r2SCAN+rVV10 predicts that Hg4Te2SeS (No. 121) has an interband imaginary permittivity ε″ at 3 eV of 7.6 and an interband imaginary permittivity ε″ at 5 eV of 9.6. r2SCAN gives Ba3Pb5 (No. 63) an interband imaginary permittivity ε″ at 0.5 eV of 37, an interband imaginary permittivity ε″ at 0.75 eV of 23, an interband imaginary permittivity ε″ at 1 eV of 22, an interband imaginary permittivity ε″ at 1.25 eV of 18, an interband imaginary permittivity ε″ at 1.5 eV of 23 and an interband imaginary permittivity ε″ at 2 eV of 23. r2SCAN gives Ru2RhAl3 (No. 123) an interband imaginary permittivity ε″ at 0.5 eV of 41, an interband imaginary permittivity ε″ at 0.75 eV of 17, an interband imaginary permittivity ε″ at 1 eV of 11, an interband imaginary permittivity ε″ at 1.25 eV of 8.6, an interband imaginary permittivity ε″ at 1.5 eV of 7.2 and an interband imaginary permittivity ε″ at 2 eV of 6.9. r2SCAN predicts that La2Mo2Ge2C (No. 12) has an interband imaginary permittivity ε″ at 3 eV of 14 and an interband imaginary permittivity ε″ at 5 eV of 9.8.